Computed values

AlGaN2 (R-3m, no. 166) by r2SCAN-L → unit cell volume (hexagonal axes) 106.2 Å³, number of formula units Z 3, volume per atom 8.852 Å³
Nb2PtSi2 (Immm, no. 71) by OFR2 → cell volume 151.3 Å³, number of atoms in the cell 10
MnFeF5 (Ima2, no. 46) by r2SCAN+U → conventional cell volume 332.1 Å³, number of atoms in the cell 28, volume per atom 11.86 Å³
Cu2TlAlS4 (I-42m) by OFR2 → unit-cell volume (Z = 2) 319.3 Å³, volume per atom 19.95 Å³
Si3GeC4 (Amm2, no. 38) by DFT (r2SCAN) → unit cell volume 178.8 Å³, number of formula units Z 2, volume per atom 11.18 Å³
Sr3SiCl2 (Immm, no. 71) by PET-MAD-S 1.6 (machine-learned potential) → cell volume V 377.2 Å³, number of formula units Z 2
NiCo2Cl6 (P-3m1, no. 164) by r2SCAN+U → cell volume V 196.4 Å³, number of atoms in the cell 9, volume per atom 21.82 Å³
Ag3GeS3Cl (Cmc21) by DFT (r2SCAN) → unit cell volume (Z = 4) 735.4 Å³